{"formula": "NaLiBa2F6", "sg": "Fm-3m", "xc": "r²SCAN", "cell volume [Å³]": 542.8, "number of formula units Z": 4}